According to r2SCAN+rVV10, CuCd2GaTe4 (I-42m, no. 121) has a unit cell volume of 490.2 Å³ and a number of atoms in the cell of 16.
According to DFT-r2SCAN, Hf2Mo2N (R-3m) has a unit cell volume (hexagonal axes) of 235.5 Å³ and a number of atoms in the cell of 15.
According to DFT-r2SCAN, Fe2Pt3Al (Cmmm, no. 65) has a unit cell volume (Z = 4) of 337.2 Å³ and a volume per atom of 14.05 Å³.
According to PBE0, Cs2Cd3Te4 (Ibam) has a unit cell volume of 1432 Å³, a number of formula units Z of 4 and a volume per atom of 39.77 Å³.
At the r2SCAN+rVV10 level, KPt6TlB2 (P6/mmm) shows a unit cell volume (10 atoms) of 153.6 Å³.
According to PET-OMAD-S (machine-learned potential), Ge11C3 (Cm, no. 8) has a unit cell volume of 488.6 Å³ and a number of atoms in the cell of 28.
At the DFT-PBEsol level, MgHg2SeTe2 (Immm, no. 71) shows a unit cell volume (Z = 2) of 306.4 Å³.
According to DFT-PBE, ScGaN2 (P3m1, no. 156) has a unit cell volume of 52.91 Å³ and a number of formula units Z of 1.
According to AM05, CaC2-type BaC2 has a unit cell volume of 135.7 Å³ and a number of formula units Z of 2.
According to DFT-HSE06, Mo2WPt6Cu3 (Cmmm) has a unit cell volume (Z = 2) of 342.5 Å³.
According to MS0, TiPt2Ga (P63/mmc, no. 194) has a unit cell volume (Z = 2) of 125.3 Å³ and a volume per atom of 15.66 Å³.
According to DFT-r2SCAN, MAX-phase Ti2CGe has a unit cell volume (8 atoms) of 106.3 Å³.
At the PET-OMAD-S (machine-learned potential) level, Sc5AlN6 (Pmmm, no. 47) shows a unit cell volume of 128.4 Å³, a number of formula units Z of 1 and a volume per atom of 10.70 Å³.
According to DFT-r2SCAN, Pd2Tl3 (P-3m1, no. 164) has a unit cell volume of 111.2 Å³, a number of formula units Z of 1 and a volume per atom of 22.23 Å³.
At the r2SCAN+rVV10 level, NaUO2(BO3) (Cm, no. 8) shows a unit cell volume (Z = 2) of 212.5 Å³.
According to DFT-PBEsol, CuAuAgSn2 (P3m1, no. 156) has a unit cell volume (Z = 1) of 99.55 Å³.
At the DFT-r2SCAN level, cubic Laves phase YAl2 shows a unit cell volume of 484.0 Å³ and a number of formula units Z of 8.
According to DFT (LDA), W2FePt9 (P4/mmm, no. 123) has a unit cell volume of 175.6 Å³ and a number of formula units Z of 1.
At the DFT-PBEsol level, GeCSi6 (Cm) shows a unit cell volume of 287.9 Å³ and a number of atoms in the cell of 16.
At the DFT-r2SCAN level, Ge2Si (C2/m, no. 12) shows a unit cell volume (12 atoms) of 261.7 Å³.
At the DFT-r2SCAN level, TaVN2 (P3m1) shows a unit cell volume (12 atoms) of 136.7 Å³.
At the DFT-r2SCAN level, Cs2RhCl2F4 (I4/mmm, no. 139) shows a unit cell volume (Z = 2) of 417.4 Å³.
At the DFT-r2SCAN level, V11Co3 (P6/mmm, no. 191) shows a unit cell volume (14 atoms) of 176.7 Å³.
At the DFT-PBE level, TlSbO3 (R-3, no. 148) shows a unit cell volume (hexagonal axes, Z = 6) of 607.4 Å³.
At the CHGNet 0.3.0 (machine-learned potential) level, Fe5Co2MnNi2 (P4/mmm, no. 123) shows a unit cell volume (Z = 1) of 113.1 Å³ and a volume per atom of 11.31 Å³.
At the DFT-r2SCAN level, SrCa3Si2 (Pmc21, no. 26) shows a unit cell volume (12 atoms) of 348.7 Å³ and a volume per atom of 29.06 Å³.
According to r2SCAN+U, Zn4Mn5Te3O18 (C2/c) has a unit cell volume of 1421 Å³ and a number of formula units Z of 4.
According to r2SCAN+D3(BJ)-ATM, Cd4SeS2Te (Cm, no. 8) has a unit cell volume (16 atoms) of 450.9 Å³ and a volume per atom of 28.18 Å³.
At the r2SCAN+SOC level, Ta4MgC2As (P-6m2, no. 187) shows a unit cell volume of 119.9 Å³ and a number of formula units Z of 1.
At the DFT-HSE06 level, zinc-blende BeSe (F-43m) shows a unit cell volume (8 atoms) of 136.1 Å³ and a volume per atom of 17.02 Å³.
At the DFT-r2SCAN level, Na2MgSiS4 (Pc, no. 7) shows a unit cell volume (Z = 2) of 378.9 Å³.
According to MACE-MPA-0 (machine-learned potential), Sr2HfPtO6 (C2/m) has a unit cell volume of 266.5 Å³ and a number of atoms in the cell of 20.